HSE06 predicts that the V(Si)-V(O) complex in sinoite (Si2N2O) (remark: v_O–v_Si(-3) may not be converged) has a net spin magnetic moment m_s at defect charge -3 of 1 μB.
PBEsol gives SnIn2Pd3Cu3Sb (Pm, No. 6) (+0.5% biaxial strain parallel to (001)) a volume per atom of 18 Å³/atom.